- Ba2Ag2Au3 (Cmcm): r²SCAN Au–Au nearest-neighbor distance 2.76 angstrom, shortest Ag–Au distance 2.82 angstrom, shortest Ba–Au distance 3.32 angstrom
- Ba6PdAu (P-31c): r²SCAN shortest Ba–Pd distance 3.19 angstrom, shortest Ba–Au distance 3.29 angstrom
- SrGeF6 (R-3m): r²SCAN shortest Ge–F distance 1.80 angstrom, shortest Sr–F distance 2.67 angstrom
- CuGa2 (I4/mcm): r²SCAN Cu–Cu nearest-neighbor distance 2.45 angstrom, shortest Cu–Ga distance 2.59 angstrom
- Ca5Al9 (R-3m): r²SCAN Al–Al nearest-neighbor distance 2.69 angstrom, shortest Ca–Al distance 3.08 angstrom
- Mg6RhAu2 (P-3m1): r²SCAN shortest Mg–Rh distance 2.57 angstrom, shortest Mg–Au distance 2.72 angstrom
- La2TiIr3Si4 (P-4m2): r²SCAN shortest Ir–Si distance 2.43 angstrom, shortest Ti–Si distance 2.55 angstrom, shortest La–Si distance 3.20 angstrom
- Hf5Mn4Pt (P4/mmm): r²SCAN shortest Hf–Mn distance 2.71 angstrom, shortest Hf–Pt distance 2.84 angstrom
- zircon-type YbAsO4: r²SCAN shortest As–O distance 1.69 angstrom, shortest Yb–O distance 2.26 angstrom
- Cr3GeN (Cmcm): r²SCAN shortest Cr–N distance 2.00 angstrom, shortest Cr–Ge distance 2.59 angstrom
- KTbGeS4 (P2_1): r²SCAN+rVV10 shortest Ge–S distance 2.18 angstrom, shortest Tb–S distance 2.79 angstrom, shortest K–S distance 3.16 angstrom
- Tl5Br4Cl (Immm): r²SCAN+rVV10 shortest Tl–Cl distance 3.18 angstrom, shortest Tl–Br distance 3.28 angstrom
- CsY(CO3)2 (C2/c): r²SCAN shortest C–O distance 1.27 angstrom, shortest Y–O distance 2.31 angstrom, shortest Cs–O distance 2.98 angstrom
- Fe3Pt (Immm): r²SCAN Fe–Fe nearest-neighbor distance 2.49 angstrom, shortest Fe–Pt distance 2.57 angstrom
- Rh4Cu2B3 (Amm2): r²SCAN shortest Rh–B distance 2.08 angstrom, Cu–Cu nearest-neighbor distance 2.44 angstrom
- FeZr2F11 (Ibam): r²SCAN+U shortest Fe–F distance 1.89 angstrom, shortest Zr–F distance 1.96 angstrom